{"compound": "melt-quenched amorphous Si20.7Sr8Zr5.5Al2.2O63.6", "method": "r2SCAN", "remark": "a learned potential made the glass", "static dielectric constant": 8.269}
{"compound": "melt-quenched amorphous Si:H (27 at.% H, 1.914 g/cc)", "method": "r2SCAN", "remark": "a learned potential made the glass", "static dielectric constant": 9.887}
{"compound": "amorphous Si56B22P22 oxide", "method": "r2SCAN", "remark": "a learned potential made the glass", "static dielectric constant": 3.910}
{"compound": "melt-quenched amorphous Si20.7B11.7Mg5.3O58.6N3.7", "method": "r2SCAN", "remark": "a learned potential made the glass", "static dielectric constant": 4.671}
{"compound": "melt-quenched amorphous Al33.2B8.3O50.9N7.6", "method": "r2SCAN", "remark": "a learned potential made the glass", "static dielectric constant": 7.990}
{"compound": "melt-quenched amorphous Al22.6Si8.4La7.3O61.7", "method": "r2SCAN", "remark": "a learned potential made the glass", "static dielectric constant": 10.762}
{"compound": "melt-quenched amorphous (Hf0.6Ti0.26Zr0.14)O2", "method": "r2SCAN", "remark": "a learned potential made the glass", "static dielectric constant": 20.869}
{"compound": "melt-quenched amorphous Si15.7Al12.4Zr8.4O56.5N7", "method": "r2SCAN", "remark": "a learned potential made the glass", "static dielectric constant": 8.788}